Simulation summary

cubic PtGaGe [#216] / DFT (PBEsol) / unit cell volume 211.2 Å³ / number of atoms in the cell 12 / volume per atom 17.60 Å³
UHfZr2C4 [R3m] / r2SCAN meta-GGA / volume of the unit cell (hexagonal axes, Z = 3) 325.4 Å³ / volume per atom 13.56 Å³